Computed values

A substitutional thulium impurity at the scandium site (Tm_Sc) in ScAl₇N₈ in No. 8 was studied in r²SCAN with HSE06 band edges, where its luminescence band width at 300 K for capture of an electron by the defect with charge +1 equals 0.54 eV.
A substitutional cerium impurity at the calcium site (Ce_Ca) in Ca₂LaNbO₆ in No. 7 (Wyckoff position 2a (0.23, 0.25, 0.75)) was studied in r²SCAN with HSE06 band edges (remark: further charges may be stable), where its FWHM at 300 K of the luminescence from hole capture by a centre of charge +1 equals 0.69 eV.
Within r²SCAN with HSE06 band edges, a native sulfur interstitial (Sᵢ) in enargite-type Cu₃PS₄ (remark: further charges may be stable) is found to have a FWHM at 300 K of the luminescence from hole capture by a centre of charge -1 of 0.25 eV.
A rubidium monovacancy (V_Rb) in RbTmP₄O₁₂ in No. 14 was studied in r²SCAN with HSE06 band edges (remark: further charges may be stable), where its luminescence band width at 300 K for capture of an electron by the defect with charge 0 equals 0.89 eV.
A barium monovacancy (V_Ba) in Ba₃In₂O₆ in No. 139 (atomic position 4e: 0, 0, 0.18) was studied in r²SCAN with HSE06 band edges (remark: further charges may be stable), where its luminescence band width at 300 K for capture of an electron by the defect with charge -1 equals 0.52 eV.
Within r²SCAN with HSE06 band edges, a calcium monovacancy (V_Ca) in Ca₂Zr₃O₈ in No. 12 (remark: further charges may be stable) is found to have a luminescence band width at 300 K for capture of an electron by the defect with charge -1 of 0.76 eV.
Ge vacancy in ZnBeGe2N4 in I-4 (site 2d at 0 0.5 0.75) was studied in r²SCAN with HSE06 band edges (remark: further charges may be stable), where its luminescence band width at 300 K for capture of an electron by the defect with charge +1 equals 0.63 eV.
Ni on Mg's site in Mg2Al2S5 in P-3m1 was studied in r²SCAN+rVV10 with HSE06 band edges, where its luminescence band width at 300 K for capture of an electron by the defect with charge +1 equals 0.46 eV.
The hydrogen interstitial (Hᵢ) in β-Mg₂V₂O₇ was studied in HSE, where its FWHM at 300 K of the luminescence from hole capture by a centre of charge 0 equals 0.78 eV.
Within r²SCAN with HSE06 band edges, a substitutional chlorine impurity at the oxygen site (Cl_O) in BaTi₄O₉ in No. 59 (atomic position 4e: 0.25, 0.6, 0.94) (remark: further charges may be stable) is found to have a FWHM at 300 K of the luminescence from hole capture by a centre of charge 0 of 0.60 eV.
A substitutional germanium impurity at the phosphorus site (Ge_P) in BaP₄Te₂ in No. 62 (4c (0.38, 0.25, 0.12)) was studied in r²SCAN+rVV10 with HSE06 band edges, where its luminescence band width at 300 K for capture of an electron by the defect with charge 0 equals 0.27 eV.
Within r²SCAN with HSE06 band edges, an oxygen monovacancy (v_O) in V₂WO₈ in No. 8 (Wyckoff position 2a (0.0, 0, 0.62)) (remark: further charges may be stable) is found to have a FWHM at 300 K of the luminescence from hole capture by a centre of charge +1 of 0.61 eV.
Within r²SCAN with HSE06 band edges, a substitutional vanadium impurity at the zinc site in Zn₅Se₄S in No. 160 (Wyckoff position 3a (0, 0, 0.2)) is found to have a FWHM at 300 K of the luminescence from hole capture by a centre of charge 0 of 0.36 eV.
Within r²SCAN with HSE06 band edges, a substitutional zirconium impurity at the yttrium site (Zr_Y) in YBS₃O₁₂ in No. 15 is found to have a FWHM at 300 K of the luminescence from hole capture by a centre of charge 0 of 0.77 eV.
A native sulfur interstitial (Sᵢ) in Zn₄SeS₃ in No. 215 was studied in HSE, where its luminescence band width at 300 K for capture of an electron by the defect with charge +1 equals 0.40 eV.
Within r²SCAN with HSE06 band edges, C on O's site in R-Nb2O5 in C2/m (site 2a at 0 0 0) is found to have a FWHM at 300 K of the luminescence from hole capture by a centre of charge 0 of 0.60 eV.